| compound | symmetry | case | functional | remark | result |
|---|---|---|---|---|---|
| Hf2MnFeIr2Al2 | P-4m2 | - | PBEsol+SOC | - | net magnetic moment μ 0.11 μB/atom |
| tetragonal SrPtSn₂Ge (strontium platinum tin germanide) | I4mm | - | r²SCAN | - | computed bandgap energy 0.00 eV |
| triclinic AgFeO₄ (silver iron oxide) | P1̄ | temperature: 300 K | r2SCAN+U | - | Λ_median of heat-carrying phonons 29 nm; median velocity of the phonons responsible for heat conduction 2.7 km/s; median phonon lifetime (heat-carrying modes) 9.9 ps |
| Sc4RhGa2Al | R-3m | - | r²SCAN | - | G 40.2 GPa; Young's modulus 106 GPa; ν 0.32; theoretical density 5.09 g/cc; B 95.7 GPa; universal anisotropy index A^U 1.8 |
| monoclinic Zr₂VS₄ (zirconium vanadium sulfide) | C2/m | - | r²SCAN | - | V–S nearest-neighbor distance 2.46 Å; Zr–S nearest-neighbor distance 2.55 Å |
| rhombohedral intermetallic YSc₂Pd₄In | R3̄m | - | r²SCAN | - | plasma energy ħω_p 4.11 eV; root-mean-square Fermi velocity 4.84 ×10⁵ m/s; ρλ 15.1 ×10⁻¹⁶ Ω m²; lowest free-carrier plasma energy 3.96 eV; maximum plasma energy ħω_p 4.38 eV; ρ × λ (best axis) 13.7 ×10⁻¹⁶ Ω m² |
| rhombohedral Ba₂RuOsO₆ (barium ruthenium osmium oxide) | R3̄m | - | r²SCAN | - | avg. Bader charge (Ba) 1.62 e; avg. Bader charge (Ru) 1.48 e; avg. Bader charge (Os) 2.19 e; avg. Bader charge (O) -1.15 e |
| cubic Li₂NiGe₃O₈ | P4₃32 | - | r2SCAN+U | - | E_f -1.99 eV atom⁻¹ |
| monoclinic Ni₈GaB₂ (nickel gallium boride) | C2/m | - | r²SCAN | - | avg. Bader charge (Ni) 0.02 e; avg. Bader charge (Ga) 0.37 e; avg. Bader charge (B) -0.25 e |
| LiTi2O4 | P2/m | - | r2SCAN+U | - | slope of ln(magnetic moment) vs. ln(volume) 1.02; B 129 GPa |
| β-silicon nitride | - | neutral Si self-interstitial (Siᵢ), N-rich case, periodic cell with 28 atoms | GGA-PBEsol | - | formation enthalpy 8.87 eV |
| Au2O(SeO3)2 | Pba2 | Au vacancy | r2SCAN+rVV10 with HSE06 band edges | further charges may be stable | E_ZPL (hole capture, initial charge 0) 1.71 eV; dFC (hole capture, initial charge state 0) 1.73 eV |
| orthorhombic Y₂B₄C | Immm | - | r²SCAN | - | mean Bader atomic volume of yttrium 13.5 Å^3; mean Bader atomic volume of boron 10.2 Å^3; mean Bader atomic volume of carbon 13.7 Å^3 |
| orthorhombic intermetallic YSc₃Pt₂ | Pmc2₁ | - | r²SCAN | - | B0 93 GPa |
| Sc2MgTi | P4/mmm | (001) surface, ending in Sc over Ti | r²SCAN | - | workfunction 3.17 eV |
| BiCu3Se4 | I-42m | - | r²SCAN | - | theoretical density 6.37 g/cc; E_compound − E_competing phases 38 meV/atom; atomization energy per atom 3.24 eV atom⁻¹; N(EF) 0.56 per eV per atom |
| monoclinic intermetallic Y₂IrNi | P2₁/m | (1 0 0) slab, 15.6 Å thin film | r²SCAN | - | workfunction 2.81 eV |
| tetragonal Rb₂CdCl₂Br₂ | I4/mmm | neutral Cu at an interstitial site (Cuᵢ), 35 atoms/cell | HSE | doubtful | total magnetic moment per cell 1 μB |
| monoclinic AuGaS₂ (gold gallium sulfide) | Cc | temperature: 600 K | r²SCAN | - | size of cubic forces relative to harmonic forces in per cent for classical thermal motion 27; percentage contribution of four-phonon processes to the scattering of heat-carrying phonons 30; percentage contribution of tunneling to thermal conductivity 8 |
| triclinic C₁₆H₁₃ClINO | P1̄ | - | r2SCAN+rVV10 | - | electron effective mass at 15° from the a axis 2.9 m_0; electron effective mass at 23° from [11̄1̄] 6.2 m_0; electron effective mass at 20° from [011̄] 20 m_0 |
| BaRh2Si2 | P21/c | (010) surface, 10.0 Å film | HSE | - | computed bandgap energy 0.00 eV |
| Sn₀.₇₄Si₀.₁Al₀.₀₉W₀.₀₇Ox glass | - | - | r2SCAN+rVV10 | a learned potential made the glass | mass per unit volume 5.82 g/cc |
| triclinic PuSe₂IBr | P1̄ | - | r2SCAN+rVV10 | - | shortest Se–Se distance 2.31 Å; Pu–Br nearest-neighbor distance 2.87 Å; Pu–I nearest-neighbor distance 3.11 Å |
| InS | P63/mmc | temperature: 900, bands: hse06, carriers: holes, doping: 19 | AMSET without the carriers' screening of phonons (r2SCAN's bands fitted to HSE06's, with spin-orbit coupling) | - | Seebeck coefficient calculated with AMSET at 900 K and a hole concentration of 10¹⁹ cm⁻³ 428 μV/K; (S²σ)_max for hole doping (AMSET, T = 900 K) 5.6 μW/(cm K²); AMSET best-axis power factor S²σ at optimal hole doping at 900 K 9.7 μW/(cm K²); AMSET p-type PF_best/PF_worst at 900 K and the optimal doping for the best axis 2.7; peak p-type ZT at 900 K with an assumed lattice thermal conductivity 0.43 |
| orthorhombic Sr₄OS₃ | Pmn2₁ | - | r²SCAN | - | theoretical density 3.18 g/cc; E_compound − E_competing phases 200 meV/atom; atomization energy per atom 4.74 eV atom⁻¹ |
| orthorhombic strontium hafnate | Imma | - | r²SCAN | - | centre wavenumber of the strongest Raman band 77 1/cm; area % of the strongest Raman peak 25; absolute Raman scattering efficiency of the strongest line 45 ×10⁻⁹ per cm per sr; Raman scattering efficiency dS/dΩ summed over all modes 180 ×10⁻⁹ per cm per sr; mean optical dielectric constant 4.08 |
| NbSbSe4 | C2/m | - | r2SCAN+rVV10 | metallic, and in good metals electrons carry most of the heat | ratio of bulk modulus to shear modulus 1.45; longitudinal sound velocity vL 3.36 km/s; transverse elastic wave velocity vt 2.01 km/s; average acoustic velocity 2.23 km/s; Debye temp. 226 K; amorphous limit of the lattice thermal conductivity 0.48 W/(m·K) |
| orthorhombic MnInGaO₄ (manganese indium gallium oxide) | Imma | - | r2SCAN+U | - | EFG Vzz (Mn) 2.78 ×10²¹ V/m²; Mn quadrupolar asymmetry parameter ηQ 0.45; Mn NQCC (absolute value) 22.2 MHz; highest zero-field quadrupole resonance frequency of the Mn nuclei 6.42 MHz; EFG Vzz (In) -3.94 ×10²¹ V/m²; In quadrupolar asymmetry parameter ηQ 0.60 |
| tetragonal MgAlNS | P4/mmm | - | LAK | - | mean atomic volume 12.7 Å3/atom |
| monoclinic Cu₂In₂Se₃S | C2 | In-on-Cu antisite (In_{Cu}) | r2SCAN with HSE06 band edges | further charges may be stable | (2+/+) thermodynamic transition level above the valence band edge 0.85 eV; (2+/+) thermodynamic transition level below the conduction band edge 0.03 eV; (+/0) thermodynamic transition level above the valence band edge 0.87 eV; (+/0) thermodynamic transition level below the conduction band edge 0.01 eV |
| SrCoF4 | I41/a | - | r2SCAN+U and HSE06 | - | highest longitudinal-optic (LO) polar mode frequency 511 1/cm |
| cubic SrHg(100)/orthorhombic Cu₂MgSiSe₄(010) junction | - | - | r2SCAN+rVV10 | this method failed a lab check: work of separation | work of interfacial separation 1.24 J/m² |